DFT results

HgPbSe₂ [P-4m2] was studied in GAM, where its unit cell volume equals 151.6 Å³ and its number of atoms in the cell equals 4.
Fe4Ni2InGa [P-4m2] was studied in DFT-PBEsol, where its unit cell volume (8 atoms) equals 97.37 Å³.
Mn2HF [P-4m2] was studied in MACE-MPA-0 (machine-learned potential) (remark: doubtful: it relaxed to a cell whose proportions differ from the given one's by over 8%), where its unit-cell volume equals 58.24 Å³, its number of atoms in the cell equals 4 and its volume per atom equals 14.56 Å³.
Within PET-OMat-S (machine-learned potential), nickel [Cmcm] is found to have a conventional cell volume of 45.34 Å³ and a number of atoms in the cell of 4.
AuC₄CuRb₂ [Pmmm] was studied in DFT-r2SCAN, where its unit cell volume equals 206.3 Å³ and its number of formula units Z equals 1.
Ni₇Sb₂Ta₃ [P-4m2] was studied in DFT-r2SCAN, where its unit-cell volume (12 atoms) equals 185.6 Å³.
Within DFT-PBEsol, Al₃BSb₄ [P-4m2] is found to have a volume of the unit cell of 210.4 Å³ and a number of formula units Z of 1.
Within DFT-r2SCAN, Ag₂S₄SiSn [Pmn2₁] is found to have a conventional cell volume of 364.5 Å³ and a number of formula units Z of 2.
Within DFT-r2SCAN, CoLaN [P4₂/mmc] is found to have a cell volume V (Z = 2) of 99.78 Å³ and a volume per atom of 16.63 Å³.
GeLaNPt [P4/nmm] was studied in TM, where its unit cell volume (8 atoms) equals 138.1 Å³.
Sr4ZnAu [P4/mmm] was studied in DFT-r2SCAN, where its volume of the unit cell equals 229.0 Å³ and its number of formula units Z equals 1.
VCu3 [I4/mmm] was studied in DFT-PBEsol, where its unit cell volume (Z = 2) equals 94.12 Å³.
Within PET-MAD-S 1.6 (machine-learned potential), Au₅In [R32] is found to have a volume of the conventional unit cell (hexagonal axes, 18 atoms) of 331.5 Å³ and a volume per atom of 18.42 Å³.
MoBeP [Pnma] was studied in DFT-r2SCAN, where its unit cell volume (Z = 4) equals 141.8 Å³.
CaFCl [P4/nmm] was studied in optB88-vdW, where its unit cell volume equals 103.5 Å³ and its number of formula units Z equals 2.
C₂NbV₂ [R-3m] was studied in DFT-PBEsol, where its cell volume V (hexagonal axes) equals 163.6 Å³ and its number of atoms in the cell equals 15.
YScPdPt [Amm2] was studied in r²SCAN+SOC, where its conventional cell volume (8 atoms) equals 163.3 Å³.
Cu₂Ti [I4/mmm] was studied in DFT-PBEsol, where its volume of the unit cell (Z = 2) equals 77.58 Å³.
Within DFT (LDA), MoNb [Pm-3m] is found to have a volume of the unit cell (2 atoms) of 31.91 Å³.
Nb8Ru [I4/mmm] was studied in PET-OMat-S (machine-learned potential), where its unit cell volume equals 319.5 Å³ and its number of formula units Z equals 2.
CaF₆KZn [Imma] was studied in DFT-r2SCAN, where its cell volume (Z = 4) equals 524.9 Å³ and its volume per atom equals 14.58 Å³.
L10 PdAu [P4/mmm] was studied in PET-OMAD-S (machine-learned potential), where its volume of the unit cell equals 31.36 Å³ and its number of atoms in the cell equals 2.
Within MACE-MPA-0 (machine-learned potential), HfO₈SnZr₂ [P-42m] is found to have a unit cell volume of 138.8 Å³ and a number of formula units Z of 1.
Within r²SCAN+U, Na₂O₃V [Pnma] is found to have a unit cell volume (Z = 4) of 291.4 Å³.